Calculated properties

Compound, Symmetry, Theory, Enthalpy of formation [eV atom⁻¹]
Co1 F7 Fe1 K2, Imma, PBE+U, -2.8
La1 S2 Y1, R-3m, r2SCAN, -2.4